DFT results

Ta4SiCN2 (space group No. 25) by DFT-r2SCAN => volume of the unit cell (8 atoms) 99.52 Å³
ZrPdPtSi2 (space group No. 119) by PET-OMAD-S (machine-learned potential) => volume of the unit cell (10 atoms) 156.0 Å³